Simulation summary

Formula & Symmetry & Functional & Volume [Å³ per atom] \\
\hline
ScAg2LuO4 & P2/m & DFT-r2SCAN & 14.7 \\